Computed values

Crystal  Space group  Method  Result
PtNi$_5$Co$_2$  Immm, #71  r2SCAN  formation enthalpy 0.04 eV atom⁻¹
PuRb$_2$CsF$_6$  P2$_1$/c, #14  r2SCAN  Pu magnetic moment 4.37 μB
Sn$_3$Au$_2$Ca$_2$  C2/m, #12  r2SCAN  number of 5d electrons per gold atom in filled states 9.7; Au 5d-band center vs. E$_F$ (occupied states) -4.97 eV; number of 5s electrons per tin atom in filled states 1.7; Sn 5s-band center vs. E$_F$ (occupied states) -7.14 eV; number of 5p electrons per tin atom in filled states 3.1; Sn 5p-band center vs. E$_F$ (occupied states) -2.92 eV
NiCeRbF$_6$  P$\bar{3}$1c, #163  r²SCAN+U  magnetization 0.20 T